{"formula": "CuAlTeS", "sg": "Cc", "case": "substitutional N impurity at the Te site (NTe), Δμ at the growth limit of lowest defect ΔH_f", "xc": "r²SCAN with HSE06 band edges", "defect formation enthalpy with the Fermi energy at midgap [eV]": 2.02}
{"formula": "WMo3Se2S6", "sg": "P-6m2", "case": "at T = 300 K", "xc": "r²SCAN+rVV10", "κ_L along a [W m-1 K-1]": 100, "κ_L,b [W m-1 K-1]": 100, "lattice thermal conductivity κ_l in the c direction [W m-1 K-1]": 1.4}
{"formula": "α-moly disilicide", "sg": "I4/mmm", "case": "dilute Co dopant", "xc": "DFT (r2SCAN)", "remark": "it replaces Mo", "solution energy at the solubility limit [eV]": 1.89, "volume change ΔV [Å³ per solute atom]": -3.1, "magnetic moment m of the solute [μB]": 1.4}
{"formula": "β-bismuth sesquioxide", "xc": "DFT (r2SCAN)", "remark": "signs depend on the cell's orientation", "linear electrooptic coefficient r41 (electronic only) [pm/V]": 0.43, "linear electrooptic coefficient r63 (electronic only) [pm/V]": 0.44}
{"formula": "BaNiAl", "sg": "P213", "xc": "DFT (r2SCAN)", "plasma frequency [eV]": 2.77, "√⟨v_F²⟩ [×10⁵ m/s]": 3.28, "bulk resistivity × electron mean free path [×10⁻¹⁶ Ω m²]": 22.5}
{"formula": "MgGa9Al2", "sg": "P6/mmm", "xc": "DFT (r2SCAN)", "number of electrons outside the atoms per formula unit": 0.04}
{"formula": "K3NbSe4", "sg": "Pnma", "case": "Ba on K's site, site 8d at 0.06 0.55 0.29", "xc": "r²SCAN+rVV10 with HSE06 band edges", "remark": "further charges may be stable", "transition level ε(1+/0) measured from the VBM [eV]": 1.98, "transition level ε(1+/0) measured down from the CBM [eV]": 0.67}
{"formula": "MgPd3", "sg": "P63/mmc", "xc": "DFT (r2SCAN)", "shear elastic modulus [GPa]": 22, "Young's modulus [GPa]": 63}
{"formula": "hexagonal close-packed elemental ruthenium", "case": "under biaxial strain of -1.6% in the (0001) plane", "xc": "PBEsol+DMFT", "max. long-lived d moment (PM state) [μB]": 0.069, "max. d-shell μ_inst [μB]": 1.578, "quasi-particle mass in units of the bare band mass": 1.179}
{"formula": "Cd4MnTe5", "sg": "I-4", "case": "neutral Te monovacancy (VTe), under tellurium-rich conditions", "xc": "r²SCAN+rVV10", "defect formation energy [eV]": 2.74}
{"formula": "Mo2NCl8", "sg": "P2/c", "xc": "r²SCAN+U+rVV10", "EFG V_zz (N) [×10²¹ V/m²]": -4.27, "η of the EFG at N": 0.13, "magnitude of C_Q(N) [MHz]": 2.11, "N NQR frequency ν_NQR (highest line) [MHz]": 1.65}
{"formula": "MgZnMo2N4", "sg": "P-3m1", "xc": "DFT (r2SCAN)", "E_hull [meV per atom]": 60, "cohesive energy [eV atom⁻¹]": 4.89, "mass density [g/cc]": 7.11}
{"formula": "Mo2Zr2S5Te3", "sg": "P3m1", "xc": "rVV10", "volume [Å³/atom]": 23.3}
{"formula": "L12 TiCo3", "sg": "Pm-3m", "case": "uniaxially strained by +0.75% along [111]", "xc": "DFT-PBEsol", "average electron speed at the Fermi level [10⁵ m/s]": 2.299, "largest local magnetic moment (spin contribution) [μB]": 0.986, "E_strain [meV per atom]": 0.483, "σ_uniaxial (tensile > 0) [GPa]": 2.317}
{"formula": "Mg3Ag4Zn2In2", "sg": "P-3m1", "xc": "DFT (r2SCAN)", "maximum ρλ over the transport axes [×10⁻¹⁶ Ω m²]": 17.1}
{"formula": "Cd3ZnSe3Te", "sg": "Pmm2", "xc": "DFT (r2SCAN)", "volume [Å³/atom]": 28.6}